First-principles data

At the DFT-PBE level, gamma-CuTi-type TiAg shows a unit cell volume (Z = 2) of 70.40 Å³.

At the DFT (r2SCAN) level, the cerium yttrium nitride Ce4YN5 (I4/mmm) shows a cell volume V of 321.0 Å³ and a number of atoms in the cell of 20.

At the DFT-PBEsol level, V5Ge (Cmmm) shows a conventional cell volume (12 atoms) of 156.5 Å³.

According to DFT (r2SCAN), Mg3SeS2 (P-3m1) has a unit cell volume (6 atoms) of 111.3 Å³.

According to DFT (r2SCAN), Mn2Ni6H (P-3m1) has a cell volume V (9 atoms) of 91.98 Å³ and a volume per atom of 10.22 Å³.

At the DFT (r2SCAN) level, CuAlSn2O6 (R3) shows a volume of the conventional unit cell (hexagonal axes, Z = 3) of 326.3 Å³.

At the DFT-PBEsol level, SrCaPBr (R3m) shows a unit-cell volume (hexagonal axes) of 341.7 Å³, a number of formula units Z of 3 and a volume per atom of 28.47 Å³.

At the vdW-DF3-opt1 level, the cesium palladium telluride Cs2PdTe2 (Pbam) shows a cell volume V of 366.8 Å³ and a number of formula units Z of 2.

At the MACE-MPA-0 (machine-learned potential) level, In2AlGaS6 (P1) shows a unit cell volume of 254.8 Å³ and a number of formula units Z of 1.

According to DFT (r2SCAN), the tantalum tungsten carbide TaWC2 (P6_3/mmc) has a unit-cell volume (Z = 2) of 85.44 Å³.

At the BEEF-vdW level, LaAgSb (P63/mmc) shows a cell volume (12 atoms) of 334.9 Å³ and a volume per atom of 27.91 Å³.

At the r²SCAN+rVV10 level, PbS3 (P21/m) shows a cell volume of 203.6 Å³ and a number of atoms in the cell of 8.

According to r²SCAN+rVV10, 3R-TaS2 has a unit cell volume (hexagonal axes) of 176.3 Å³, a number of atoms in the cell of 9 and a volume per atom of 19.59 Å³.

At the r²SCAN+rVV10 level, frankdicksonite (BaF2) shows a unit cell volume (Z = 4) of 238.5 Å³.

According to r²SCAN-L, B5SbAs4 (R3m) has a cell volume V (hexagonal axes, 30 atoms) of 439.9 Å³.

According to hybrid DFT (HSE06), intermetallic Nb5Pd (Cmmm) has a volume of the unit cell (Z = 2) of 206.7 Å³.

According to r²SCAN+rVV10, the cadmium beryllium telluride CdBe4Te5 (I-4) has a conventional cell volume (Z = 2) of 488.8 Å³ and a volume per atom of 24.44 Å³.

According to PET-MAD-S 1.6 (machine-learned potential), Al6P5N (P31m) has a unit cell volume of 221.6 Å³, a number of atoms in the cell of 12 and a volume per atom of 18.47 Å³.

According to DFT-PBEsol, Hf4GeC2P (P-6m2) has a unit cell volume (8 atoms) of 121.4 Å³.

At the hybrid DFT (HSE06) level, KAgC2 (P42/mmc) shows a cell volume V (Z = 2) of 210.2 Å³.

At the DFT (r2SCAN) level, intermetallic CeRu5Al4 (R-3m) shows a conventional cell volume (hexagonal axes, 30 atoms) of 434.1 Å³.

At the DFT-PBEsol level, the manganese germanide Mn3Ge (Pm-3m) shows a unit-cell volume of 46.79 Å³ and a number of atoms in the cell of 4.

According to r²SCAN+rVV10, the barium lanthanum rhodium antimonide BaLaRh2Sb2 (P-3m1) has a unit-cell volume of 161.0 Å³ and a number of formula units Z of 1.

At the DFT-PBEsol level, Fe2Co2Ni (R3m) shows a cell volume V (hexagonal axes, Z = 3) of 160.6 Å³.

At the rVV10 level, AlB5N4As2 (P3m1) shows a unit cell volume (Z = 1) of 135.6 Å³.

At the PET-OMat-S (machine-learned potential) level, CrNi3Mo4B4 (Aem2) shows a unit cell volume of 511.4 Å³, a number of formula units Z of 4 and a volume per atom of 10.65 Å³.

At the OFR2 level, the thallium telluride Tl2Te3 (Cc) shows a cell volume V of 687.4 Å³ and a number of formula units Z of 4.

At the DFT (r2SCAN) level, the aluminum fluoride AlF3 (Pmmn) shows a volume of the unit cell of 860.2 Å³ and a number of atoms in the cell of 64.

At the r²SCAN+rVV10 level, Ba6AsS2Br3 (C2/m) shows a unit-cell volume of 837.1 Å³ and a number of atoms in the cell of 24.

According to r²SCAN+rVV10, Nb3Ni (Fm-3m) has a unit cell volume (Z = 4) of 256.6 Å³.

According to DFT (r2SCAN), intermetallic Sr2InAl (P4/mmm) has a unit cell volume (4 atoms) of 128.5 Å³.

According to hybrid DFT (HSE06), W2GaC (Cm) has a unit cell volume of 104.9 Å³, a number of atoms in the cell of 8 and a volume per atom of 13.11 Å³.